[r²SCAN+rVV10] C6H10Cl2CuN14 (P21/c): fully spin-polarised energy range at the top of the valence band = 0.33 eV, absolute difference between majority- and minority-spin CBM energies = 2.02 eV